We ran r²SCAN+rVV10 on rhombohedral AgBaSb (space group R3m, No. 160) and found that its electron effective mass is 0.78 m_e.
When monoclinic K3Lu3S2Se4 (space group C2/m, No. 12) is calculated with optB88-vdW (remark: doubtful), the electron effective mass is 0.56 m_e.
When monoclinic HO6OsRa2 (space group Cm, No. 8) is calculated with DFT (r2SCAN), the electron effective mass is 2.20 m_e.
When tetragonal Cd4SSe2Te (space group P-4m2, No. 115) is calculated with DFT-PBEsol, the electron effective mass is 0.05 m_e.
When rhombohedral BFMg2O3 (space group R-3c, No. 167) is calculated with DFT (r2SCAN), the electron effective mass is 0.62 m_e.
We ran r²SCAN+rVV10 on Tl2MnTi2Se6 (space group C2/m) and found that its electron effective mass is 1.10 m_e.
We ran rVV10 on monoclinic At4La2Se3TeY2 (space group Cm, No. 8) and found that its electron effective mass is 1.36 m_e.
When orthorhombic Al2Ga3P4Sb (space group Imm2, No. 44) (+3% (001) biaxial strain) is calculated with DFT-PBEsol, the electron effective mass is 0.18 m_e.
We ran r²SCAN+rVV10 on triclinic Cl6CuS2 (space group P-1, No. 2) and found that its electron effective mass is 6.50 m_e.
When LiTi2(AsO4)3 (space group R-3c) is calculated with DFT (r2SCAN), the electron effective mass is 3.50 m_e.
When rhombohedral AlF6GaK2 (space group R-3, No. 148) is calculated with DFT (r2SCAN), the electron effective mass is 1.40 m_e.
When monoclinic F8La2Pb (space group C2/m, No. 12) is calculated with DFT (r2SCAN), the electron effective mass is 13.00 m_e.